First-principles data

HfInRbO₄ (P2₁/m, monoclinic) was studied in r²SCAN, where its conventional cell volume equals 243.7 Å³, its number of atoms in the cell equals 14 and its volume per atom equals 17.41 Å³. Zn5SeTe4 (R3m) was studied in r²SCAN, where its conventional cell volume (hexagonal axes) equals 820.9 Å³ and its number of formula units Z equals 3. ZnAgCuSiSe₄ (I-4, tetragonal) was studied in PBEsol, where its conventional cell volume (16 atoms) equals 353.7 Å³. Within PBEsol, TaNb2N3 (C2/m) is found to have a conventional cell volume (Z = 4) of 252.2 Å³. Within PBEsol, Sn₃HfO₈ (C222, orthorhombic) is found to have a conventional cell volume (24 atoms) of 331.9 Å³. Within r²SCAN, Zn₂CdMg₂Se₅ (I-4m2, tetragonal) is found to have a conventional cell volume of 505.9 Å³ and a number of atoms in the cell of 20. NbTa₂Hf₉O₃ (P-3m1, trigonal) was studied in r²SCAN, where its conventional cell volume (Z = 1) equals 260.4 Å³. AgK₂As (Cmcm, orthorhombic) was studied in r2SCAN+SOC, where its conventional cell volume equals 475.2 Å³ and its number of formula units Z equals 4.